First-principles data

Q: What does PBE+U give for monoclinic CdFeSi2O6 (space group C2/c, #15)?
A: The volume of the conventional unit cell is 480.4 Å³ and the number of formula units Z is 4.

Task: estimate the r²SCAN result for SrCa3MgZn3 (space group Fmmm).
Answer: cell volume V 1735 Å³ and number of formula units Z 8

Q: What does rVV10 give for orthorhombic ruthenium sesquisilicide?
A: The unit cell volume (40 atoms) is 571.2 Å³.

Task: estimate the r2SCAN+rVV10 result for MgCd3Zn2Se6 (space group P3m1).
Answer: volume of the conventional unit cell (Z = 1) 311.7 Å³